r2SCAN+U run on Na2LiCeI6 (space group R3) finished: cell volume (hexagonal axes, 30 atoms) = 1162 Å³
GGA-PBEsol run on cubic IrMo (space group Pm-3m) finished: cell volume = 30.10 Å³, number of formula units Z = 1
r²SCAN run on tetragonal GaPt2Zr2Sb (space group I-42d) finished: cell volume = 497.5 Å³, number of formula units Z = 4
GGA-PBEsol run on orthorhombic HgMgTe2 (space group Amm2) finished: cell volume = 1085 Å³, number of formula units Z = 8
rev-vdW-DF2 run on hexagonal Ge3As2Te6 (space group P6_3mc) finished: cell volume = 610.3 Å³, number of formula units Z = 2
PW91 run on NaCl-type SnSe finished: cell volume = 221.2 Å³, number of atoms in the cell = 8
r2SCAN+SOC run on orthorhombic SnNbTi2 (space group Cmcm) finished: cell volume (16 atoms) = 287.5 Å³
r²SCAN run on tetragonal Ga2V (space group I4_1/amd) finished: cell volume = 351.6 Å³, number of atoms in the cell = 24, volume per atom = 14.65 Å³
r²SCAN run on orthorhombic Hg4MgS4Se (space group Imm2) finished: cell volume = 520.9 Å³, number of formula units Z = 2
PET-OMAD-S (machine-learned potential) run on AgVO3 (space group Cm) finished: cell volume (10 atoms) = 179.5 Å³, volume per atom = 17.95 Å³
optB88-vdW run on orthorhombic AlCuPtPd (space group Fmmm) finished: cell volume = 449.3 Å³, number of atoms in the cell = 32
r²SCAN run on monoclinic FeNa2O3 (space group C2/c) finished: cell volume = 303.6 Å³, number of atoms in the cell = 24
GGA-PBE run on monoclinic Ta2LuLaS8 (space group Cm) finished: cell volume (Z = 2) = 576.0 Å³, volume per atom = 24.00 Å³
r2SCAN+rVV10 run on PdNiIn3 (space group P3m1) finished: cell volume = 92.77 Å³, number of formula units Z = 1
r²SCAN run on tetragonal Cu2BaAs4 (space group I4/mmm) finished: cell volume (14 atoms) = 316.4 Å³
r²SCAN run on tetragonal ZnLiKTe2 (space group I-4m2) finished: cell volume (10 atoms) = 287.3 Å³, volume per atom = 28.73 Å³
LDA run on Ti3TeSe (space group Cmcm) finished: cell volume = 394.8 Å³, number of atoms in the cell = 20
r2SCAN+rVV10 run on orthorhombic Sc3As2S (space group Immm) finished: cell volume = 232.9 Å³, number of formula units Z = 2, volume per atom = 19.41 Å³
r2SCAN+rVV10 run on monoclinic Hf3OS5 (space group Cm) finished: cell volume = 385.0 Å³, number of atoms in the cell = 18
r²SCAN run on monoclinic SbInO3 (space group Cm) finished: cell volume = 158.3 Å³, number of formula units Z = 2
r2SCAN+U run on triclinic WCrOF4 (space group P-1) finished: cell volume (14 atoms) = 169.3 Å³
PET-OMat-S (machine-learned potential) run on Ca2W2N5 (space group C2/m) finished: cell volume (18 atoms) = 268.5 Å³
LDA run on orthorhombic B4P3As (space group Amm2) finished: cell volume (16 atoms) = 188.4 Å³, volume per atom = 11.78 Å³
PBEsol+SOC run on tetragonal MoUN4 (space group P4/mmm) finished: cell volume (6 atoms) = 63.95 Å³